Computed values

When Er₂Os₃W in P6₃/mmc is calculated with GGA-PBE, the cell volume (12 atoms) is 219.6 Å³ and the volume per atom is 18.30 Å³.